Au10 In3 in P6$_{3}$/m by r2SCAN → density of states at the Fermi energy 0.29 per eV per atom
Ba3 Ca1 Pd2 in C2/m by r2SCAN+rVV10 → density of states at the Fermi energy 0.44 per eV per atom
Se4 Ta3 in C2/m by r2SCAN → density of states at the Fermi energy 0.42 per eV per atom
Ag6 Ga1 Sb1 in P4/mmm by r2SCAN → density of states at the Fermi energy 0.29 per eV per atom
Ga3 La2 Ni5 in Ibam by r2SCAN → density of states at the Fermi energy 0.67 per eV per atom
Ag2 Ca2 Ge1 in C2/c by r2SCAN → density of states at the Fermi energy 0.19 per eV per atom
Ga1 P2 Sc6 Se3 in C2/m by r2SCAN → density of states at the Fermi energy 0.30 per eV per atom
Co1 Cr1 Ir3 in P$\bar{1}$ by r2SCAN → density of states at the Fermi energy 0.72 per eV per atom
P1 Pd8 Te2 in C2/m by r2SCAN → density of states at the Fermi energy 0.45 per eV per atom
Cr1 Cu2 Pd2 in C2/m by r2SCAN → density of states at the Fermi energy 0.41 per eV per atom
Co1 Fe4 Ti5 in P4/mmm by r2SCAN → density of states at the Fermi energy 0.42 per eV per atom
HfTiMoAl in P4mm by r2SCAN → density of states at the Fermi energy 0.54 per eV per atom
Co5 Fe1 Ga4 in P4/mmm by r2SCAN → density of states at the Fermi energy 0.26 per eV per atom
Co1 Ga2 Ni1 Y1 in I$\bar{4}$m2 by r2SCAN → density of states at the Fermi energy 0.55 per eV per atom
Au2HfIn in P4/mmm by r2SCAN → density of states at the Fermi energy 0.42 per eV per atom
Ga2 Mg3 Pd4 in P$\bar{3}$m1 by r2SCAN → density of states at the Fermi energy 0.36 per eV per atom
Pt2 Te1 in P6$_{3}$/mmc by r2SCAN → density of states at the Fermi energy 0.50 per eV per atom
Al2 Cr1 Cu1 Ir2 Zr2 in P$\bar{4}$m2 by r2SCAN → density of states at the Fermi energy 0.22 per eV per atom
Al8 Fe4 Hf1 in I4/mmm by r2SCAN → density of states at the Fermi energy 0.41 per eV per atom
Co1 La1 Rh1 Si2 in I$\bar{4}$m2 by r2SCAN → density of states at the Fermi energy 0.54 per eV per atom
Ca2Cu4Ga5 in Immm by r2SCAN → density of states at the Fermi energy 0.31 per eV per atom
Ag3 Ga1 Mg1 in P2$_{1}$/c by r2SCAN → density of states at the Fermi energy 0.27 per eV per atom
Ca5 In1 Pd6 in Immm by r2SCAN → density of states at the Fermi energy 0.36 per eV per atom
Ba3 In1 O9 Sb2 in P$\bar{3}$m1 by r2SCAN → density of states at the Fermi energy 0.049 per eV per atom
Ba11 Sr4 in P4$_{2}$/mnm by r2SCAN → density of states at the Fermi energy 1.05 per eV per atom
Mn1 Ni1 Zr1 in Amm2 by r2SCAN → density of states at the Fermi energy 0.61 per eV per atom
MnPt6In in P4/mmm by r2SCAN → density of states at the Fermi energy 0.79 per eV per atom
Ag2 Au2 In1 in C2/m by r2SCAN → density of states at the Fermi energy 0.26 per eV per atom
Fe4Ru8Ga3Ge in R-3m by r2SCAN → density of states at the Fermi energy 0.53 per eV per atom
Co1 Cu1 Nb1 Rh1 in F$\bar{4}$3m by r2SCAN → density of states at the Fermi energy 0.35 per eV per atom
Cu4 Zr3 in I4/mmm by r2SCAN → density of states at the Fermi energy 0.38 per eV per atom
ScSe5 in Cmcm by r2SCAN+rVV10 → density of states at the Fermi energy 0.22 per eV per atom